{"formula": "Zn4Cd6S6Te3Se", "sg": "P1, #1", "xc": "Stillinger-Weber (force field)", "conventional cell volume [Å³]": 508.6, "number of formula units Z": 1, "volume per atom [Å³]": 25.43}
{"formula": "Ba2Ti3TaAs4O2", "sg": "Pmmm", "xc": "r2SCAN", "conventional cell volume [Å³]": 245.3, "number of atoms in the cell": 12}
{"formula": "AgAs2", "sg": "I4/mcm, #140", "xc": "MACE-MPA-0 (machine-learned potential)", "conventional cell volume (12 atoms) [Å³]": 237.2}
{"formula": "Ba4SiGeS4Se4", "sg": "Pm", "xc": "r2SCAN", "conventional cell volume [Å³]": 411.7, "number of formula units Z": 1}
{"formula": "Ag3CdSc8", "sg": "C2/m, #12", "xc": "PBEsol", "conventional cell volume (Z = 2) [Å³]": 512.5, "volume per atom [Å³]": 21.36}
{"formula": "antimony orthophosphate", "sg": "Cmcm, #63", "xc": "r²SCAN+rVV10", "conventional cell volume (Z = 4) [Å³]": 324.1, "volume per atom [Å³]": 13.50}
{"formula": "Ca3Ga4Al4", "sg": "Immm", "xc": "r2SCAN", "conventional cell volume [Å³]": 455.0, "number of atoms in the cell": 22, "volume per atom [Å³]": 20.68}
{"formula": "W3Nb2TaC3", "sg": "P3m1, #156", "xc": "rSCAN", "conventional cell volume [Å³]": 118.6, "number of atoms in the cell": 9}
{"formula": "Ti2ScCuN4", "sg": "P-3m1, #164", "xc": "r2SCAN", "conventional cell volume [Å³]": 87.68, "number of atoms in the cell": 8}
{"formula": "Ge2As2O7", "sg": "P-1", "xc": "r2SCAN", "conventional cell volume [Å³]": 700.5, "number of formula units Z": 4, "volume per atom [Å³]": 15.92}
{"formula": "ScLa3O6", "sg": "Amm2, #38", "xc": "HSE06", "conventional cell volume [Å³]": 312.1, "number of atoms in the cell": 20}
{"formula": "Zr6ZnSb2", "sg": "P-62m", "xc": "vdW-DF2", "conventional cell volume (9 atoms) [Å³]": 211.3}
{"formula": "RuSrBa2O6", "sg": "R-3, #148", "xc": "r2SCAN", "remark": "not the ground state", "conventional cell volume (hexagonal axes, 30 atoms) [Å³]": 466.4}
{"formula": "Ca2MnF6", "sg": "P42/mnm", "xc": "r²SCAN+U", "conventional cell volume [Å³]": 268.4, "number of formula units Z": 2}
{"formula": "ordered Cd0.5Mg0.5S0.5Se0.5", "sg": "Pmm2, #25", "xc": "PET-MAD-S 1.6 (machine-learned potential)", "conventional cell volume [Å³]": 102.6, "number of atoms in the cell": 4}
{"formula": "Mo7C2", "sg": "Cmc21, #36", "xc": "r2SCAN", "conventional cell volume (36 atoms) [Å³]": 489.6, "volume per atom [Å³]": 13.60}
{"formula": "Na3PO4", "sg": "P213", "xc": "r2SCAN", "conventional cell volume [Å³]": 398.4, "number of atoms in the cell": 32}
{"formula": "Ni2GeSi", "sg": "Pmn21", "xc": "optB88-vdW", "conventional cell volume [Å³]": 105.5, "number of atoms in the cell": 8}
{"formula": "HgRbF3", "sg": "Pm-3m, #221", "xc": "PBE", "conventional cell volume [Å³]": 98.99, "number of atoms in the cell": 5, "volume per atom [Å³]": 19.80}
{"formula": "In2NiCoLa6", "sg": "P-1, #2", "xc": "r2SCAN", "conventional cell volume (10 atoms) [Å³]": 307.9}
{"formula": "AuYSTe", "sg": "R-3m, #166", "xc": "r²SCAN+D3(BJ)", "conventional cell volume (hexagonal axes) [Å³]": 634.5, "number of formula units Z": 6}
{"formula": "ordered Cd0.8Mg0.2Se0.8Te0.2", "sg": "Imm2, #44", "xc": "PBEsol", "conventional cell volume [Å³]": 579.4, "number of atoms in the cell": 20}
{"formula": "tiemannite (mercury(II) selenide)", "xc": "PBEsol", "conventional cell volume (8 atoms) [Å³]": 229.8}
{"formula": "CuCdSr4P2As2", "sg": "Pm, #6", "xc": "r2SCAN", "conventional cell volume [Å³]": 283.1, "number of formula units Z": 1}